Calculations on PtS2 [R-3m] with r2SCAN+rVV10 yield an energy above hull (E_hull) of 0.0 meV atom⁻¹, a crystal binding energy relative to isolated atoms of 4.53 eV atom⁻¹, a density of 7.45 g cm⁻³ and a SOC-corrected formation energy of -0.443 eV atom⁻¹. When PtS2 (P-3m1) is measured, the cohesive energy is 4.25 eV per atom (heats of formation), the density is 7.66 g/cm³ (298 K) and the formation enthalpy is -108.8 kJ/mol. With r2SCAN+rVV10, we obtain for the tetragonal CuBS₂(101)/cubic bismuth germanate (110) interface a separation work of 0.98 J m⁻², a minimum distance across the interface d_min of 1.91 Å and an interface dipole potential step ΔV of -0.15 eV.